DFT results

Compound & Space group & Functional & Result \\
\hline
Co3 Mn1 S4 & #215 & r2SCAN & electric field gradient Vzz at Co -2.73 ×10²¹ V/m²; EFG asymmetry (Co) 0.00; magnitude of e²qQ/h at the Co site 27.8 MHz; highest Co NQR frequency 5.95 MHz; electric field gradient Vzz at Mn 0.00 ×10²¹ V/m²; electric field gradient Vzz at S -1.41 ×10²¹ V/m² \\
Ir1 Pt1 Ru1 Ta1 & #47 & r2SCAN & electric field gradient Vzz at Ta -2.54 ×10²¹ V/m²; magnitude of e²qQ/h at the Ta site 195 MHz; highest Ta NQR frequency 40.4 MHz; EFG asymmetry (Ru) 0.83 \\
B2 Co1 Y1 & #62 & r2SCAN & electric field gradient Vzz at Y -4.77 ×10²¹ V/m²; EFG asymmetry (Y) 0.81; electric field gradient Vzz at Co -3.84 ×10²¹ V/m²; EFG asymmetry (Co) 0.96; magnitude of e²qQ/h at the Co site 39.0 MHz; highest Co NQR frequency 7.52 MHz \\
K2 Se4 Tb1 Y1 & #10 & r2SCAN+rVV10 & electric field gradient Vzz at Y 1.06 ×10²¹ V/m²; EFG asymmetry (Y) 0.03 \\
La1 N3 O9 & #14 & r2SCAN+rVV10 & electric field gradient Vzz at La -5.14 ×10²¹ V/m²; EFG asymmetry (La) 0.88; magnitude of e²qQ/h at the La site 25.6 MHz; highest La NQR frequency 5.02 MHz \\
Nb1 Ta3 Ti2 & #11 & r2SCAN & electric field gradient Vzz at Nb -3.50 ×10²¹ V/m²; EFG asymmetry (Nb) 0.50; magnitude of e²qQ/h at the Nb site 27.1 MHz; highest Nb NQR frequency 4.42 MHz \\
Au1 Ge1 Sn1 Te3 & #11 & r2SCAN+rVV10 & electric field gradient Vzz at Sn -6.36 ×10²¹ V/m²; EFG asymmetry (Sn) 0.24; electric field gradient Vzz at Ge -3.69 ×10²¹ V/m²; EFG asymmetry (Ge) 0.09; magnitude of e²qQ/h at the Ge site 17.5 MHz; highest Ge NQR frequency 2.91 MHz \\
Ga1 O5 Pb1 Ta1 & #15 & r2SCAN & electric field gradient Vzz at Ta 13.3 ×10²¹ V/m²; EFG asymmetry (Ta) 0.43; magnitude of e²qQ/h at the Ta site 1020 MHz; highest Ta NQR frequency 214 MHz \\